DFT results

formula & symmetry & theory & remark & result \\
\hline
tetragonal In2CdGeN4 & I-42m, tetragonal & HSE & - & valence band complexity factor N_v*K* from HSE06 1.6; minimum effective mass of holes over all directions at the HSE06 level 0.62 m_0; HSE06-calculated hole mass m_h along the highest-mass direction 1.10 m_0; minimum same-k energy spacing between the topmost valence band and the next near the valence band maximum in HSE06 0.09 eV; assured valence-band Fermi surface complexity factor N_v*K* from HSE06 1.5; assured HSE06 hole DOS effective mass 1.14 m_0 \\
orthorhombic Hf2Fe4PbSr4Ba4O16Br6 & Pmna, orthorhombic & HSE & without spin-orbit coupling & valence band complexity factor N_v*K* from HSE06 2.2; minimum effective mass of holes over all directions at the HSE06 level 0.22 m_0; minimum same-k energy spacing between the topmost valence band and the next near the valence band maximum in HSE06 0.85 eV; assured valence-band Fermi surface complexity factor N_v*K* from HSE06 2.2; assured HSE06 hole DOS effective mass 0.61 m_0 \\